Calculated properties

Crystal	Case	Functional	Remark	Result
amorphous Al0.4286N0.1429O0.4286	La_Al	HSE06	this method failed its lab check in oxides; a learned potential made the glass; often metastable; the carrier often lies away from the defect	standard deviation over sites of the transition level above valence band (0/-1) 0.58 eV
amorphous Hf0.1818Si0.1818N0.1818O0.4545	H_O	HSE06	this method failed its lab check in oxides; a learned potential made the glass	standard deviation over sites of the transition level above valence band (+1/0) 0.41 eV; standard deviation over sites of the transition level above valence band (0/-1) 0.53 eV; standard deviation over sites of the transition level above valence band (+1/-1) 0.31 eV